AgAsSeS (Pm), (010) surface, ending in half a plane of AgSe over AsS
functional: r²SCAN
surface energy: 0.34 J/m²

(1 1 1)-oriented TaLi3Te4 surface (P-43m)
functional: r²SCAN+rVV10
remark: may be polar
surface energy: 0.39 J/m²

(1 0 1)-oriented Ir4Rh surface (I4/m)
functional: r²SCAN
surface energy: 3.08 J/m²

(1 0 3)-oriented NaZnMoO5H surface (Pnma)
functional: r²SCAN+rVV10
surface energy: 0.65 J/m²

(1 1 1)-oriented GeAs2O5 surface (Pbcn)
functional: r²SCAN
surface energy: 0.13 J/m²

(1 1 1)-oriented NbGaCa2O6 surface (C2/m), 2 O termination above O
functional: r²SCAN
surface energy: 1.31 J/m²

(1 0 1)-oriented Bi2TlO6 surface (P42/mnm)
functional: r²SCAN
surface energy: 0.74 J/m²

(1 1 1)-oriented Tc2MoSi surface (P4/mmm)
functional: GGA-PBEsol
surface energy: 2.44 J/m²

(0 2 1)-oriented LaC6N9 surface (Cmcm), N termination above 2 C, 2 N, N and 2 C
functional: r²SCAN
surface energy: 0.11 J/m²

(1 1 0)-oriented Mo5Ta7 surface (P4/mmm)
functional: r²SCAN
surface energy: 2.76 J/m²

K2MgGeTe4 (I-42m), (110) surface
functional: r²SCAN+rVV10
surface energy: 0.31 J/m²

KLaTh2Te4 (R-3m), (01-15) surface
functional: GGA-PBEsol
surface energy: 0.55 J/m²

(1 0 0)-oriented ordered Rb0.5Li0.5Cl surface (P4/nmm), 9.4 Å film
functional: PET-MAD-S 1.6 (machine-learned potential)
surface energy: 0.22 J/m²

Fe13Ga3 (Amm2), (001) surface
functional: r²SCAN
surface energy: 2.07 J/m²

SrLaBi2S6 (P21/c), (011) surface, ending in S over S and Bi
functional: r²SCAN+rVV10
surface energy: 0.65 J/m²

RbHgSbSe3 (P21/c), (010) surface, ending in half a plane of Hg over RbSe
functional: r²SCAN+rVV10
surface energy: 0.49 J/m²

(2 1 1)-oriented InKSe2 surface (I-42d)
functional: r²SCAN
surface energy: 0.39 J/m²

(0 1 0)-oriented Nb2YO6 surface (C2/m), 7.6 Å film
functional: SevenNet-0 (machine-learned potential)
surface energy: 0.60 J/m²

(0 0 1)-oriented WSi surface (P4/nmm), 11.2 Å film
functional: LDA
remark: doubtful: it includes the strain energy of another functional's geometry
surface energy: 4.51 J/m²

(1 0 1)-oriented orthorhombic PbCl2 surface, Cl termination above Pb
functional: r²SCAN+rVV10
surface energy: 0.35 J/m²

(0001)-oriented SnSrTeO6 surface (P312)
functional: r²SCAN
remark: may be polar
surface energy: 2.09 J/m²

(1 0 0)-oriented In2Ba4Te2S5 surface (P4/mbm), Te termination above BaS2
functional: r²SCAN+rVV10
surface energy: 0.59 J/m²

Cu3In2GaSe6 (C2), (111) surface
functional: r²SCAN
surface energy: 0.44 J/m²

FeN (F-43m), (111) surface
functional: r²SCAN
remark: may be polar
surface energy: 1.68 J/m²

(0001)-oriented 2H-Au surface, Au termination above Au
functional: r²SCAN
surface energy: 0.85 J/m²
observed: Au (fcc, Fm-3m): mean surface energy 1.4 J/m² (solid surface tension)

PdNiSn4 (P21/c), (010) surface, 3.5 Å film
functional: GGA-PBEsol
surface energy: 0.86 J/m²

Sc4FeBi (C2/c), (001) surface, 7.7 Å film
functional: r²SCAN+SOC
surface energy: 1.36 J/m²

(1 1 2)-oriented CuSrTeF surface (P4/nmm)
functional: r²SCAN+rVV10
surface energy: 0.62 J/m²

(1 0 0)-oriented Ca4Sb2N surface (I4/mmm), 11.8 Å film
functional: HSE06
remark: doubtful: it includes the strain energy of another functional's geometry
surface energy: 0.73 J/m²

(0 0 1)-oriented Pt8Nb surface (I4/mmm), 3.9 Å film
functional: HSE06
remark: doubtful: it includes the strain energy of another functional's geometry
surface energy: 2.20 J/m²

Hf2NbAl (Cmcm), (110) surface
functional: r²SCAN
surface energy: 1.97 J/m²

LuAsO4 (I41/amd), (100) surface, ending in O over LuAsO2
functional: r²SCAN
surface energy: 0.74 J/m²